At the DFT-PBEsol level, Ga1 In3 Pd6 Ti2 (space group Cmmm, orthorhombic) shows a cell volume V of 386.0 Å³, a number of atoms in the cell of 24 and a volume per atom of 16.08 Å³.
According to PBE+D3, cubic FeGe has a cell volume V (8 atoms) of 98.08 Å³.
According to DFT (r2SCAN), YScCu (space group P4/nmm) has a cell volume (6 atoms) of 136.0 Å³ and a volume per atom of 22.67 Å³.
According to DFT (r2SCAN), P4 Sc8 Se3 (space group C2/m, monoclinic) has a conventional cell volume (30 atoms) of 610.2 Å³.
At the DFT (r2SCAN) level, Cd4 La1 (space group I4/mmm, tetragonal) shows a cell volume V of 256.3 Å³ and a number of atoms in the cell of 10.
According to DFT (r2SCAN), Pb1 Se5 Sn4 (space group I4/m, tetragonal) has a volume of the unit cell (20 atoms) of 554.3 Å³.
At the DFT (r2SCAN) level, Ba2Cd(CN)6 (space group C2) shows a volume of the unit cell (Z = 2) of 646.2 Å³.
According to DFT-PBEsol, Al1 Au1 Ni6 (space group P4/mmm, tetragonal) has a conventional cell volume of 91.79 Å³, a number of formula units Z of 1 and a volume per atom of 11.47 Å³.
According to r2SCAN+U, O32 Sb7 V9 (space group P-1, triclinic) has a unit cell volume (48 atoms) of 521.8 Å³.
According to PET-MAD-S 1.6+D3(BJ) (machine-learned potential), C28H30O2S2 (space group P-1, triclinic) has a cell volume V of 585.9 Å³ and a number of atoms in the cell of 62.
According to DFT (r2SCAN), O12 P4 Sn1 (space group C2/c, monoclinic) has a unit cell volume of 872.4 Å³ and a number of formula units Z of 4.
At the hybrid DFT (HSE06) level, Li5 Y3 (space group Amm2, orthorhombic) (remark: doubtful) shows a unit-cell volume of 408.3 Å³ and a number of formula units Z of 2.
According to PET-MAD-S 1.6+D3(BJ) (machine-learned potential), InGa3Se4 (space group Cm) has a volume of the unit cell of 410.7 Å³ and a number of atoms in the cell of 16.
According to DFT (r2SCAN), WCu4Al3 (space group P4/mmm) has a volume of the conventional unit cell of 103.6 Å³, a number of atoms in the cell of 8 and a volume per atom of 12.95 Å³.
At the r2SCAN+rVV10 level, Al1 As2 Ga6 In1 Sb6 (space group Imm2, orthorhombic) shows a unit-cell volume of 890.8 Å³ and a number of formula units Z of 2.
According to r2SCAN+rVV10, Al4 Cu1 P3 S2 (space group I-4m2, tetragonal) has a unit cell volume (20 atoms) of 390.4 Å³.